Simulation summary

Compound, Symmetry, Theory, Result
CaZnOS, P63mc, PBEsol+U, unit cell volume 133.7 Å³; number of atoms in the cell 8
HfZrSe2Te2, P-6m2, r2SCAN+rVV10, unit cell volume 169.7 Å³; number of formula units Z 1
Cd2B2O5, P-1, r2SCAN+rVV10, unit cell volume 207.9 Å³; number of formula units Z 2
LiTaO3, P4/mbm, PET-MAD-S 1.6 (machine-learned potential), unit cell volume 113.2 Å³; number of atoms in the cell 10
PdSe, P42/m, PET-OMat-S (machine-learned potential), unit cell volume 327.8 Å³; number of atoms in the cell 16
SiGeO4, P21, r2SCAN, unit cell volume 348.0 Å³; number of formula units Z 4
PbCdSn2Se4, C2/m, r2SCAN, unit cell volume (16 atoms) 431.7 Å³; volume per atom 26.98 Å³
chalcopyrite CdSiAs2, I-42d, PET-OMAD-S (machine-learned potential), unit cell volume (16 atoms) 379.8 Å³